First-principles data

crystal, space group, theory, result
tetragonal B2GeN4Zn, I-42m, r²SCAN, V/N 8.3 Å³/atom
orthorhombic BiO7Sm3, Cmcm, r²SCAN shifted to the HSE06 gap, RI (long-wavelength limit) 2.07; electronic contribution to the dielectric constant 4.29; refractive index at a wavelength of 589 nm 2.15; long-wavelength refractive-index anisotropy 0.048; optical anisotropy Δn (589 nm) 0.051; V_d 17
orthorhombic Cr6Si6Y, Amm2, r²SCAN, calculated band gap E_g 0.00 eV
tetragonal CuPdPtSc, I-4m2, r²SCAN, bulk modulus B 163 GPa